Simulation summary

SrIn6Sn4 (P-6m2) was studied in r2SCAN, where its ε1 at 633 nm equals -22 and its imaginary part of the dielectric function at 633 nm equals 27.
Cu2HgGeSeS3 (Cm, No. 8) was studied in r2SCAN + SOC (remark: The undoped crystal's own electrons and holes change the coefficient by 10 μV/K or more up to 10¹⁸ per cm³ at 300 K, up to 10¹⁹ at 600 K and up to 10²⁰ at 900 K, and the second set's often at heavier doping and lower temperature too. Those values, of which some even have their sign reversed, hang on the gap, and on giving electrons and holes the same relaxation time. r2SCAN usually makes a gap too narrow. HSE06 gives these bands a gap of 0.95 eV), where its undoped electrical conductivity over relaxation time at 300 K equals 0.023 ×10¹⁸ per Ω m s, its undoped electrical conductivity over relaxation time at 600 K equals 0.48 ×10¹⁸ per Ω m s and its undoped electrical conductivity over relaxation time at 900 K equals 1.6 ×10¹⁸ per Ω m s.